Simulation summary

Compound  Theory  Calculated band gap [eV]  experiment
ZB InAs  HSE06+D3  0.60  band gap 0.35 eV (300 K)